Calculated properties

InGa2P3 (space group P3m1) by GGA-PBEsol => unit cell volume (Z = 1) 130.7 Å³